Ba2MgAg2 in P4/mbm; DFT-r2SCAN; unit cell volume 336.9 Å³; number of atoms in the cell 10
rock-salt ScP in #225; DFT-PBEsol; conventional cell volume 145.0 Å³; number of formula units Z 4
Ti₃Pt₃Ge₂Si in #119; PET-OMAD-S (machine-learned potential); unit cell volume (Z = 2) 306.7 Å³; volume per atom 17.04 Å³
CdIn₂ in #225; DFT (LDA); volume of the unit cell (Z = 4) 304.3 Å³
Al2NP in R-3m; PET-OMAD-S (machine-learned potential); cell volume V (hexagonal axes) 141.9 Å³; number of formula units Z 3; volume per atom 11.83 Å³
Ir₂PtNi in #47; DFT-PBEsol; volume of the unit cell 53.95 Å³; number of atoms in the cell 4
CaCo4B in P6/mmm; DFT-r2SCAN; unit-cell volume (12 atoms) 151.0 Å³
HfZr₂C₃ in #156; DFT-PBEsol; cell volume 95.39 Å³; number of atoms in the cell 6; volume per atom 15.90 Å³
BiIn₂ScTe₆ in #8; HSE06+D3(BJ); volume of the unit cell (Z = 2) 599.5 Å³
Zn₂GeSiN₄ in #121; DFT-HSE06; cell volume 171.6 Å³; number of atoms in the cell 16
BaSr₇Si₁₆ in #6; PET-OMat-S (machine-learned potential); volume of the conventional unit cell 634.1 Å³; number of formula units Z 1
HfGeS₂ in #166; SOGGA; volume of the unit cell (hexagonal axes, Z = 3) 249.0 Å³
Al₇P₂As₃Sb₂ in #160; PET-MAD-S 1.6 (machine-learned potential); conventional cell volume (hexagonal axes, Z = 3) 1007 Å³
Al(CN₂)(NH₂) in #46; DFT-PBE; cell volume V (28 atoms) 516.3 Å³; volume per atom 18.44 Å³
CsK₃Ge₉ in #107; DFT-r2SCAN; cell volume V (26 atoms) 834.3 Å³; volume per atom 32.09 Å³
Mg₂Nb₂VO₈ in #15; r2SCAN+U; unit cell volume 581.4 Å³; number of atoms in the cell 52
cerussite (PbCO3) in Pnma; DFT-PBE; cell volume (Z = 4) 282.6 Å³; volume per atom 14.13 Å³
PuAuAs₂ in #129; DFT-r2SCAN; unit cell volume 164.5 Å³; number of atoms in the cell 8
TiOCl in Pmmn; r2SCAN+D3(BJ); cell volume V 96.09 Å³; number of formula units Z 2; volume per atom 16.02 Å³
Ho₂AuZn₁₆ in #160; DFT-r2SCAN; conventional cell volume (hexagonal axes, 57 atoms) 882.9 Å³; volume per atom 15.49 Å³
K₂Mo₃O₁₀ in #15; r2SCAN0; unit cell volume (60 atoms) 967.2 Å³
Cu₂NiSnO₄ in #10; r2SCAN+U; unit cell volume (Z = 1) 97.28 Å³; volume per atom 12.16 Å³
VW3N5 in Cm; DFT-r2SCAN; cell volume V (18 atoms) 187.8 Å³
Cd₂ZnSe₂Te in #156; DFT-r2SCAN; volume of the unit cell 172.4 Å³; number of atoms in the cell 6
C₆H₅N₂NaO₆ in #5; r2SCAN+rVV10; unit cell volume (80 atoms) 776.8 Å³; volume per atom 9.710 Å³
GaSc₃N₄ in #187; revPBE; volume of the conventional unit cell 106.6 Å³; number of formula units Z 1
Hg₂Ge₂AsP₃ in #5; DFT-r2SCAN; cell volume 369.6 Å³; number of formula units Z 2
alpha-Mg₃Sb₂; DFT (LDA); unit cell volume (5 atoms) 126.7 Å³; volume per atom 25.33 Å³
Ba₃NiTa₂O₉ in #164; DFT-PBE; cell volume (15 atoms) 207.6 Å³
HfTi₃N₂ in #38; PET-MAD-S 1.6 (machine-learned potential); conventional cell volume 156.7 Å³; number of formula units Z 2
Li₂CoBr₄ in #65; r2SCAN+U; conventional cell volume (14 atoms) 323.0 Å³
Fe9Sn2Si in Immm; DFT-PBEsol; unit cell volume 292.0 Å³; number of formula units Z 2